Simulation summary

Q: What does r²SCAN+rVV10 give for CsVOCl4 (C2)?
A: The formation energy is -1.9 eV/atom.

Task: estimate the PET-OMAD-S (machine-learned potential) result for C3Si2Zr (No. 156).
Answer: formation energy -0.1 eV/atom

Task: estimate the TM result for Bi2NaO6Sc (No. 146) (remark: doubtful: the cell isn't fully relaxed).
Answer: formation energy -1.9 eV/atom

Q: What does r²SCAN+rVV10 give for O5Pb2Zr (No. 14)?
A: The formation energy is -2.1 eV/atom.

Task: estimate the r²SCAN+rVV10 result for CuLiSiTe4Tl2 (No. 21).
Answer: formation energy -0.3 eV/atom

Q: What does r2SCAN give for La7Ge3 (P63mc)?
A: The formation energy is -0.7 eV/atom.

Task: estimate the r²SCAN+rVV10 result for AgO3Se (No. 2).
Answer: formation energy -0.5 eV/atom

Q: What does AM05 give for Ni6GaAl5 (Cmmm) (remark: doubtful: it includes the strain energy of another functional's geometry)?
A: The formation energy is -0.6 eV/atom.

Q: What does PET-MAD-S 1.6 (machine-learned potential) give for HfSi2Zr (No. 123)?
A: The formation energy is -0.7 eV/atom.

Task: estimate the r2SCAN result for LiLuS2 (No. 164).
Answer: formation energy -2.1 eV/atom

Q: What does HSE06 give for B6Ta2Ti (No. 191) (remark: doubtful: it includes the strain energy of another functional's geometry)?
A: The formation energy is -0.9 eV/atom.

Q: What does r2SCAN give for H2NiPt5 (No. 164) (without spin polarization)?
A: The formation energy is 0.1 eV/atom.

Task: estimate the r2SCAN result for a disordered solid solution of SnxS1−xO2 (x = 0.738) (No. 136) (remark: The cell didn't keep the structure that is given, since its atoms lie 0.29 Å (rms) from their sites, so its values are those of a distorted form; Its mixing energy is beyond any such alloy's, so the calculation probably failed).
Answer: formation energy -1.5 eV/atom

Q: What does r²SCAN+rVV10 give for MgAgGa3Bi4 (P-43m)?
A: The formation energy is 0.1 eV/atom.

Task: estimate the r²SCAN+D3(BJ)-ATM result for AlKO2 (No. 194).
Answer: formation energy -2.7 eV/atom
When AlKO2 (Pbca) is measured, the formation enthalpy is -1141 kJ/mol (298 K).

Q: What does r2SCAN give for GaNi8Zr3 (No. 160)?
A: The formation energy is -0.4 eV/atom.

Q: What does r2SCAN give for HfRuSb (No. 216)?
A: The formation energy is -0.6 eV/atom.

Q: What does r2SCAN give for La2Ru2Zn15 (No. 166)?
A: The formation energy is -0.3 eV/atom.

Q: What does r2SCAN give for SbSc2Se (No. 51)?
A: The formation energy is -1.4 eV/atom.

Task: estimate the r²SCAN+U result for CrO3Si (No. 69).
Answer: formation energy -2.6 eV/atom

Q: What does r²SCAN+rVV10 give for Ce2CsS6 (No. 38)?
A: The formation energy is -1.7 eV/atom.

Q: What does r2SCAN give for CSiTi3 (No. 63)?
A: The formation energy is -0.9 eV/atom.

Q: What does vdW-DF2 give for KO8W2Yb (No. 15)?
A: The formation energy is -2.8 eV/atom.

Task: estimate the r2SCAN result for AsO4Tb (No. 141).
Answer: formation energy -2.6 eV/atom

Task: estimate the MS1 result for Au2Na4PSb (No. 38) (remark: doubtful: it includes the strain energy of another functional's geometry).
Answer: formation energy -0.5 eV/atom

Task: estimate the r2SCAN result for Cu2Ge2Yb (No. 139).
Answer: formation energy -0.5 eV/atom

Task: estimate the r²SCANh result for F2LiNbO2 (No. 4).
Answer: formation energy -3.1 eV/atom

Q: What does r2SCAN give for FN2Na2 (No. 166)?
A: The formation energy is -1.2 eV/atom.

Task: estimate the r2SCAN result for B4FeMn2Ni (No. 2).
Answer: formation energy -0.3 eV/atom

Q: What does LDA give for Mg2N2Zn (No. 139)?
A: The formation energy is -0.6 eV/atom.

Task: estimate the BEEF-vdW result for AgAuSnO2 (C2/c).
Answer: formation energy -0.6 eV/atom

Q: What does SCAN give for Ta2IrGe2 (P4/mbm) (remark: doubtful: it includes the strain energy of another functional's geometry)?
A: The formation energy is -0.2 eV/atom.